Computed values

Na2SrMnBr8 (P2/m)
functional: r2SCAN + SOC
μ₀M_spin: 0.10 T